Computed values

Q: What does PW91 give for tetragonal TiMoN in I4_1md (remark: doubtful: it includes the strain energy of another functional's geometry)?
A: The E_f is -0.9 eV per atom.

Task: estimate the GGA-PBE result for Ta2WCN2 in P-6m2.
Answer: computed band-gap energy 0.0 eV